Simulation summary

Task: estimate the r2SCAN+rVV10 result for V3SiC (space group Cmcm).
Answer: volume of the conventional unit cell 227.8 Å³ and number of formula units Z 4

Task: estimate the EAM (force field) result for Mo3Co (space group Pm-3n).
Answer: volume of the conventional unit cell 122.7 Å³ and number of formula units Z 2

Task: estimate the PBE0+SOC result for BeCd2ZnTe4 (space group R3m).
Answer: volume of the conventional unit cell (hexagonal axes) 727.5 Å³ and number of atoms in the cell 24

Task: estimate the EAM (force field) result for CoCu (space group C2/m).
Answer: volume of the conventional unit cell (8 atoms) 91.53 Å³

Task: estimate the GAM result for silver gallium selenide (space group P-4m2).
Answer: volume of the conventional unit cell (Z = 1) 109.8 Å³

Task: estimate the DFT (r2SCAN) result for MgPd3Ga2 (space group P-3m1).
Answer: volume of the conventional unit cell 177.5 Å³ and number of formula units Z 2

Q: What does DFT (r2SCAN) give for Fe7Co (space group I4/mmm)?
A: The volume of the conventional unit cell is 185.4 Å³ and the number of atoms in the cell is 16.

Task: estimate the PET-OMat-S+D3(BJ) (machine-learned potential) result for Na4Ag2Br3Cl3 (space group Amm2).
Answer: volume of the conventional unit cell 554.5 Å³, number of formula units Z 2 and volume per atom 23.10 Å³

Q: What does DFT (r2SCAN) give for Ag2ZnCd (space group I-4m2)?
A: The volume of the conventional unit cell is 138.0 Å³, the number of formula units Z is 2 and the volume per atom is 17.24 Å³.

Q: What does DFT-PBEsol give for MgTiRuIr (space group F-43m)?
A: The volume of the conventional unit cell is 229.0 Å³ and the number of formula units Z is 4.

Task: estimate the DFT-PBE result for wurtzite GaSb (space group P63mc).
Answer: volume of the conventional unit cell 119.7 Å³, number of formula units Z 2 and volume per atom 29.92 Å³

Q: What does DFT (LDA) give for In2GaAs3 (space group Cm)?
A: The volume of the conventional unit cell is 309.9 Å³ and the number of formula units Z is 2.